Within RPA+ on HSE06's orbitals, Ru migration by the interstitial mechanism in SiC (4H, charge +2) (remark: this method missed its lab check) is found to have an activation energy for migration in the (0 0 1) plane of 3.44 eV.